We ran r²SCAN+rVV10 on Y₆InSe₃ (space group P2₁/m, No. 11) and found that its energy above hull is 82 meV/atom, its cohesive energy is 4.99 eV/atom, its states at Fermi level is 0.51 per eV per atom, its unenhanced Sommerfeld coefficient is 12.1 mJ/(mol K²) and its density is 5.47 g/cm³. We ran r2SCAN on Zr₄CuZn (space group P4/mcc, No. 124) and found that its energy above hull is 21 meV/atom, its cohesive energy is 4.84 eV/atom, its states at Fermi level is 1.19 per eV per atom, its unenhanced Sommerfeld coefficient is 16.86 mJ/(mol K²) and its density is 7.01 g/cm³.